First-principles data

rhombohedral YKSe2 (R-3m) by DFT (PBEsol) => volume of the conventional unit cell (hexagonal axes, Z = 3) 337.0 Å³, volume per atom 28.09 Å³
monoclinic Sn2HfS6 (C2/m) by rev-vdW-DF2 => volume of the conventional unit cell (18 atoms) 412.0 Å³, volume per atom 22.89 Å³
RaSnSeS2 (Pnma) by HSE06+D3 => unit-cell volume 513.0 Å³, number of atoms in the cell 20, volume per atom 25.65 Å³
monoclinic Al2Cu2Te3S (C2) by r2SCAN+rVV10 => unit cell volume 392.6 Å³, number of formula units Z 2
monoclinic ZrGeO4 (zirconium germanate) (P21/m) by rigid-ion Morse (force field) (remark: doubtful: it relaxed to a cell whose proportions differ from the given one's by over 8%) => volume of the conventional unit cell (12 atoms) 143.6 Å³, volume per atom 11.96 Å³
cubic NaRbO (F-43m) by HSE06 hybrid DFT => cell volume (Z = 4) 248.3 Å³
wurtzite indium phosphide (P63mc) by r2SCAN meta-GGA => conventional cell volume 102.9 Å³, number of formula units Z 2
tetragonal potassium superoxide by BLYP => unit-cell volume 110.0 Å³, number of formula units Z 2, volume per atom 18.34 Å³
trigonal Nb3NiF18 (P-3c1) by r2SCAN+rVV10 => cell volume V 559.7 Å³, number of formula units Z 2, volume per atom 12.72 Å³
monoclinic Cu2Na2RbCsP2 (Pm) by HSE06 hybrid DFT => conventional cell volume 223.4 Å³, number of atoms in the cell 8, volume per atom 27.93 Å³
monoclinic Y5LaPSb5 (Cm) by PET-OMat-S (machine-learned potential) => unit cell volume 705.7 Å³, number of formula units Z 2, volume per atom 29.41 Å³
tetragonal BiSc4Te2Se (I4/mmm) by DFT (PBEsol) => unit cell volume (16 atoms) 379.5 Å³
CsCl-type CdTm by SevenNet-l3i5 (machine-learned potential) => cell volume (Z = 1) 50.79 Å³
ScZrZn2 (Cmcm) by r2SCAN meta-GGA => unit cell volume 294.1 Å³, number of formula units Z 4
Cs3NpCl6 (C2/m) by r2SCAN+U => conventional cell volume (Z = 2) 810.8 Å³
GaAlSb2 (R3m) by SevenNet-0 (machine-learned potential) => unit cell volume (hexagonal axes) 362.6 Å³, number of formula units Z 3